r2SCAN+rVV10 gives Ni4CoSi10 in I4/mmm, #139 a unit cell volume (30 atoms) of 381.9 Å³.
PET-OMat-S (machine-learned potential) gives ordered In0.5Al0.5BP2 in Pmm2, #25 a cell volume V (8 atoms) of 135.9 Å³.
HSE12 gives Zr3MgO in Pm-3m, #221 a unit-cell volume (Z = 1) of 90.32 Å³.
PBEsol gives Al2CuAg2 in Immm, #71 a conventional cell volume of 152.4 Å³ and a number of atoms in the cell of 10.